KBa7Bi2SbTe3 in P21/m by r2SCAN+rVV10 -> density 5.13 g/cm³, energy above competing phases 95 meV/atom, cohesive energy 3.76 eV/atom
V<sub>3</sub>AuC in Pm-3m by r2SCAN meta-GGA -> elastic constant (C11) 409 GPa, elastic constant (C12) 85.2 GPa, elastic constant (C44) 110 GPa